Calculated properties

[HISS] Ba4O8SiSn [Pm, #6]: calculated VBM–CBM gap = 5.71 eV